DFT results

cubic MgAg(111) on rhombohedral Ti5Al2C3(0001); r²SCAN+rVV10; work of separation 2.92 J/m^2; d_min (film–substrate) 2.75 Å; junction contact potential -0.90 eV
tetragonal RuNi2ScB in P4/mmm, tetragonal; r²SCAN; density of states at the Fermi level 0.11 per eV per atom
cubic Zn3CuTe4 in P-43m, cubic; HISS; V/N 27.5 A^3/atom
tetragonal Ga3Cu3SiSe8 in P-4, tetragonal; optPBE-vdW; enthalpy of formation -0.46 eV/atom
θ-aluminum oxide, N_O-N_O; HSE; metastable (+/2+) CTL above the VBM 2.00 eV; metastable (+/2+) CTL below the CBM 4.57 eV; metastable (0/+) CTL above the VBM 1.09 eV; metastable (0/+) CTL below the CBM 5.48 eV; metastable (-/0) CTL above the VBM 4.56 eV; metastable (-/0) CTL below the CBM 2.00 eV
monoclinic Pu2BiTl3S6 in C2/m, monoclinic; HSE; theoretical minimum vertical gap between the valence and conduction bands 1.83 eV
tetragonal ordered Cd0.5Zn0.5O in P-4m2, tetragonal, holes; r²SCAN + SOC (remark: The undoped crystal's own electrons and holes change the coefficient by 10 μV/K or more up to 10¹⁹ per cm³ at 600 K and up to 10²⁰ at 900 K, and the second set's often at heavier doping and lower temperature too. Those values, of which some even have their sign reversed, hang on the gap, and on giving electrons and holes the same relaxation time. r2SCAN usually makes a gap too narrow. HSE06 gives these bands a gap of 1.44 eV); thermopower S with 1e+18 carriers/cm³ at 300 K 613 uV/K; thermopower S with 1e+19 carriers/cm³ at 300 K 418 uV/K; thermopower S with 1e+20 carriers/cm³ at 300 K 231 uV/K; thermopower S with 1e+21 carriers/cm³ at 300 K 95 uV/K
cubic ordered Sr0.5Ca0.5Ga2 in F-43m, cubic; HSE; enthalpy of formation -0.41 eV/atom
monoclinic Al6AgCa2 in C2/m, monoclinic; r²SCAN; number of electrons in occupied 4d states per Ag atom 9.7; normalized first moment of the occupied Ag 4d projected density of states about EF -5.78 eV; number of electrons in occupied 3p states per Al atom 2.4; normalized first moment of the occupied Al 3p projected density of states about EF -3.20 eV
orthorhombic NiRb2As2 in Cmcm, orthorhombic, (100) slab, 10.2 Å film; r²SCAN (remark: doubtful: it includes the strain energy of another functional's geometry); γ_surf 0.36 J/m^2
cubic AlPtRhMg in F-43m, cubic; r²SCAN; interband imaginary permittivity ε″ at 3 eV 10; interband imaginary permittivity ε″ at 5 eV 5.8
amorphous aluminum yttrium hafnium oxide (Al0.53Y0.24Hf0.23O1.615); r²SCAN (remark: a learned potential made the glass); static dielectric constant ε0 12.938
triclinic gallium ferrite in P1, triclinic; r²SCAN+U shifted to the HSE06 gap; RI (long-wavelength limit) 2.08; ε_inf 4.33; n(589 nm) 2.16; Δn (long-wavelength limit) 0.057; Δn at 589 nm 0.065; V-number 19
hexagonal AlFe3Nb2 in P63/mmc, hexagonal; r²SCAN; net magnetic moment μ 0.00 μB/atom
monoclinic ZrPO4F in C2/c, monoclinic; r²SCAN; hole effective mass at 17 degrees from the crystallographic a direction 4.0 mₑ; effective hole mass parallel to b 5.3 mₑ; effective hole mass along a direction tilted 17° from the normal to the a–b plane 14 mₑ
orthorhombic Zn2Pd3Ba3 in Cmcm, orthorhombic; r²SCAN; shortest Pd–Zn distance 2.62 Å; shortest Ba–Pd distance 3.11 Å
Sc6Al2O in Fm-3m; r²SCAN; Sc-projected mean phonon frequency 179 1/cm; Al-projected mean phonon frequency 224 1/cm; O-projected mean phonon frequency 372 1/cm
cubic AlAgPtSc in F-43m, cubic; r²SCAN+D3(BJ)-ATM; enthalpy of formation -0.81 eV/atom
orthorhombic Ir3Sr2Ge5 in Ibam, orthorhombic; r²SCAN; ratio of absorption cross-section to particle volume for a small sphere suspended in water at wavelengths of 400 to 700 nm 17 μm²/μm³; ratio of absorption cross-section to particle volume for a small sphere suspended in water at wavelengths of 700 to 1350 nm 6.6 μm²/μm³
monoclinic In3Ir2Y2 in C2/m, monoclinic; r²SCAN; elastic stiffness constant C44 60.9 GPa; elastic stiffness constant C55 52.4 GPa; elastic stiffness constant C66 37.8 GPa; elastic stiffness constant C15 0.6 GPa; elastic stiffness constant C25 -2.3 GPa; elastic stiffness constant C35 19.5 GPa
orthorhombic SrBa2 in Immm, orthorhombic; r²SCAN; spectral reflectance R(λ) at 450 nm 46 %; spectral reflectance R(λ) at 550 nm 55 %; spectral reflectance R(λ) at 633 nm 58 %; spectral reflectance R(λ) at 650 nm 57 %
tetragonal Bi2GdO4F in P4/mmm, tetragonal; r²SCAN; V/N 15.7 A^3/atom
KZn4SbO7 in P63mc; r²SCAN; phonon cutoff frequency 700 1/cm; average phonon wavenumber 323 1/cm; first-moment Debye temperature 620 K; width of the widest forbidden frequency range between phonon bands 97 1/cm; E_ZPE 60.2 meV per atom; constant-volume specific heat (Cv, 298 K) 0.480 J g⁻¹ K⁻¹
rhombohedral Cu2BiTlCl6 in R-3, rhombohedral; r²SCAN shifted to the HSE06 gap + SOC; real part of the refractive index at 589 nm with the electric field perpendicular to c 2.43; n (E ∥ c, λ = 589 nm) 2.10
monoclinic CsTe4 in P21/c, monoclinic; r²SCAN+rVV10; effective hole mass parallel to b 0.16 mₑ; hole mass along an axis tilted 2° from [101] 0.34 mₑ; hole effective mass at 24 degrees from the crystallographic a direction 2.6 mₑ
ScTe in P-6m2; r²SCAN+rVV10; magnetization 0.20 T; spin polarization ratio at the Fermi level -14 %
tetragonal AgPdLa6 in I4/mmm, tetragonal; r²SCAN; elastic shear modulus 15.7 GPa; elastic modulus 41.0 GPa; Poisson's ratio 0.31; mass density 6.79 g/cc; modulus of hydrostatic compression 35.0 GPa; universal anisotropic index 0.53
hexagonal Co3DyB2 in P6/mmm, hexagonal; HSE; spin polarization around the Fermi energy 5.65 %; largest single-site spin moment (m_max) 4.973 μ_B
C4H4ClN3 in P21/c; HSE; theoretical minimum vertical gap between the valence and conduction bands 4.70 eV; theoretical band-gap energy (incl. SOC) 4.61 eV
cubic AlAgLi2 in F-43m, cubic; r²SCAN; superconducting gap Δ 0.026 meV; London penetration depth λL 30 nm; coherence length in the superconducting state 6500 nm; phonon-enhanced Sommerfeld coefficient 4.0 mJ/(K² mol of formula units); DOS at EF summed over both spin channels 0.31 per eV per atom; Drude plasma frequency 7.8 eV
Ti2BrCl3 in Pmn21; r²SCAN+U+rVV10; distance to the convex hull 4 meV per atom; mass density 3.22 g/cc
orthorhombic IrBiKO6 in Imm2, orthorhombic; r²SCAN; net magnetic moment μ 0.00 μB/atom